Q: What does r²SCAN+U give for CeNaCs₂F₆ elpasolite?
A: The unit cell volume (Z = 4) is 780.0 Å³.

Q: What does r2SCAN meta-GGA give for ScMg₂N₂H [P3̄m1]?
A: The unit cell volume is 66.90 Å³ and the number of formula units Z is 1.